DFT results

ordered Hg0.5Cd0.5S0.75Te0.25 (R3m) | HISS | calculated energy gap 0.22 eV
Cu2 Sn2 U1 (P4/nmm) | r2SCAN | net magnetization 0.53 μB/atom
MnSnMoO6 (P42nm), 119Sn Mössbauer spectrum | r2SCAN | isomer shift at Sn nuclei (CaSnO3 or SnO2 standard) 0.17 mm/s | quadrupole splitting (QS) at the Sn site 0.80 mm/s | V_zz(Sn) -8.43 ×10²¹ V/m² | asymmetry parameter of the electric field gradient at Sn 0.95
Fe4 Ir1 Ti5 (P4/mmm) | r2SCAN | compression modulus 89 GPa
Pt4Sb (I4/m) | HSE06 | density of states within about 0.2 eV of the Fermi energy 0.461 states/eV per atom
Br2 Hg5 O4 (Ibam), neutral antisite Br on the Hg sublattice (site 3 of 3), 44-atom simulation cell, with respect to the elemental phases | PBEsol | formation energy 1.56 eV
Ba2 Hf1 O4 (I4/mmm), neutral Ba-site vacancy, barium chemical potential at its upper limit | r2SCAN | formation energy of the unrelaxed defect 9.91 eV
O6 Sr1 V2 (001) (Pnma) | r2SCAN | valence band maximum below the vacuum level 7.15 eV
Y12Rh6Sn (Im-3) | r2SCAN | shear modulus 34.5 GPa | E-modulus 88.2 GPa | Poisson ratio 0.28 | calculated density 6.17 g/cm^3 | K 66.1 GPa | universal anisotropy index A^U 0.01
Ag2 Al1 O4 Sc1 (P2/c), 2/2 SL | HISS | calculated energy gap 3.81 eV
Li2CaPbCl6 (R3) | r2SCAN+D3(BJ) | conduction-band effective mass 1.16 mₑ
non-crystalline 63Bi2O3-25Nb2O5-12Al2O3 (mol%) | r2SCAN+rVV10 (remark: a learned potential made the glass; this method failed its lab check; its conductivities tend to be low) | Allen-Feldman thermal conductivity at 100 K 0.285 W/m·K | Allen-Feldman thermal conductivity at 150 K 0.382 W/m·K | Allen-Feldman thermal conductivity at 200 K 0.454 W/m·K | Allen-Feldman thermal conductivity at 250 K 0.505 W/m·K | Allen-Feldman thermal conductivity at 400 K 0.587 W/m·K | Allen-Feldman thermal conductivity at 500 K 0.613 W/m·K
KPb2NpBr8 (P2/m) | r2SCAN+U | cell volume per atom 38.1 A^3/atom
amorphous Sn72In19Zn9 oxide | r2SCAN with HSE06's shift (remark: a learned potential made the glass) | real part of the refractive index at 633 nm 2.080
In1 Na1 S2 (R-3m) | HSE06 | electronic contribution to the dielectric constant 5.26 | refractive index (RI) 2.29 | optical anisotropy Δn 0.313 | R (below E_g) 0.154 | optical polarizability 11.8 Å³ per formula unit
BaMg2F6 (P4/mmm), (100) surface, ending in BaF2 over Mg2F4, from the bulk band edges | r2SCAN | surface electron affinity (EA) -0.75 eV
Zn5Ga8Al (I-4) | r2SCAN | cell volume per atom 17.3 A^3/atom
AgSeS (R3m) | r2SCAN | number of electrons in occupied 4d states per Ag atom 9.7 | Ag 4d-band center vs. E_F (occupied states) -4.21 eV | number of electrons in occupied 4p states per Se atom 4.3 | Se 4p-band center vs. E_F (occupied states) -3.55 eV | number of electrons in occupied 3p states per S atom 4.5 | S 3p-band center vs. E_F (occupied states) -3.87 eV
Ir2 Mg1 Pd1 Y3 Zn2 (Amm2) | r2SCAN | shear modulus 35.0 GPa | E-modulus 94.5 GPa | Poisson ratio 0.35 | calculated density 8.60 g/cm^3 | K 104 GPa | universal anisotropy index A^U 0.74
Al1 In1 S4 Zn1 (I-4) | r2SCAN | calculated direct-gap volume deformation potential a_V -2.92 eV | K 45.5 GPa
Cl6 Cs2 Re1 (Fm-3m), T = 300 K | r2SCAN+rVV10 | median mean free path Λ of thermal energy carriers 15 nm | median group velocity of heat-carrying phonons 1.4 km/s | median relaxation time τ of the heat carriers 9.1 ps
WSe2 (P63/mmc), F migration by the interstitial mechanism, bulk 2H, charge -1 | r2SCAN (remark: r2SCAN's barrier changed by -0.10 eV from the smaller supercell to the larger, so it may not be converged in the cell's size) | 2D migration barrier in the (0 0 1) plane 1.36 eV | three-dimensional diffusion barrier (upper limit) 3.80 eV
Al4 C1 O4 (Cmc2_1), T = 300 K | r2SCAN | cubic force at classical thermal amplitudes (% of harmonic) 14 | percentage of the inverse lifetime of heat-carrying phonons due to four-phonon collisions 3 | percentage contribution of tunneling to thermal conductivity 1
In1 O1 (I4/mmm), neutral O-site vacancy, oxygen chemical potential at its upper limit | r2SCAN | formation energy of the unrelaxed defect 4.43 eV | variation of the total magnetic moment 0.0 μB
Cd1 K2 Se4 Si1 (I-42m) | PBEsol | calculated energy gap 0.84 eV
Na3CrO8 (I-42m) | HSE06 | largest atomic spin magnetic moment 1.130 μB
Mg2 Mn3 O8 (C2/m), T = 600 K | r2SCAN+U | wavenumber below which modes carry 50% of the heat in a polycrystal with 100 nm grains 119 1/cm | wavenumber below which modes carry 90% of the heat in a polycrystal with 100 nm grains 281 1/cm
Mn1 Ni2 Pt1 (C2/m) | r2SCAN | cell volume per atom 12.6 A^3/atom
BaBi2Se4 (Cmcm) | r2SCAN+rVV10 | mean atoms-in-molecules (AIM) basin volume for Ba 27.6 Å^3 | mean atoms-in-molecules (AIM) basin volume for Bi 23.7 Å^3 | mean atoms-in-molecules (AIM) basin volume for Se 34.6 Å^3
R-3c AlF3(10-14) on Fd-3m Ge(110) | r2SCAN+rVV10 with HSE06 band edges | valence band offset of AlF3 with respect to Ge -7.62 eV | conduction band offset of AlF3 with respect to Ge 2.45 eV
Ca1 O6 P2 (Cc) | r2SCAN | distance to the convex hull 18 meV/atom | E_coh 5.58 eV/atom | calculated density 2.85 g/cm^3 [lab value: Ca1 O6 P2 (phase not stated): density 2.82 g/cm³ (298 K)]
As4 Ge1 Se8 (F-43m) | r2SCAN and r2SCAN+rVV10 (remark: signs depend on the cell's orientation) | r41^el 1.09 pm/V